Calculated properties

CdPt4PdSb [P4/mmm]
functional: DFT-PBEsol
unit cell volume (Z = 1): 119.3 Å³

rutile-type RuO2
functional: rMS-RPBEl
volume of the unit cell (Z = 2): 63.69 Å³

Zn3SSe2 [Cmc21]
functional: Stillinger-Weber (force field)
conventional cell volume (Z = 4): 525.3 Å³

SrLa4Ti4O15 [P-3c1]
functional: DFT-PBEsol
cell volume: 575.5 Å³
number of formula units Z: 2

CoPd2Ni [Cm]
functional: DFT-PBE
unit cell volume: 106.2 Å³
number of formula units Z: 2
volume per atom: 13.28 Å³

YMn3Al9 [C2/m]
functional: SevenNet-0 (machine-learned potential)
cell volume (Z = 2): 402.7 Å³

Ba2OsC2 [Fmmm]
functional: DFT (r2SCAN)
volume of the unit cell (Z = 8): 915.2 Å³
volume per atom: 22.88 Å³

ScB3As4 [P-4m2]
functional: DFT (LDA)
volume of the conventional unit cell: 126.1 Å³
number of formula units Z: 1

LaAcCrS4 [I4mm]
functional: r2SCAN+rVV10
volume of the unit cell (14 atoms): 322.4 Å³

Ac4BiO4Br [Cmmm]
functional: r2SCANh
cell volume: 495.4 Å³
number of formula units Z: 2

Ge3Si [R3m]
functional: SevenNet-l3i5 (machine-learned potential)
volume of the conventional unit cell (hexagonal axes): 273.4 Å³
number of formula units Z: 3

ordered HfS0.5Se1.5 [Pm]
functional: rev-vdW-DF2
volume of the unit cell: 145.0 Å³
number of atoms in the cell: 6

TiTa3C2 [C2/m]
functional: rev-vdW-DF2
unit-cell volume: 325.0 Å³
number of atoms in the cell: 24

CaHgF4 [P4/mmm]
functional: DFT (r2SCAN)
volume of the conventional unit cell (6 atoms): 83.79 Å³

KHg2Tl [P63/mmc]
functional: DFT (r2SCAN)
unit cell volume (8 atoms): 248.2 Å³
volume per atom: 31.03 Å³

NaAg3ZrSe2S2 [Cmm2]
functional: DFT (r2SCAN)
conventional cell volume (Z = 2): 476.4 Å³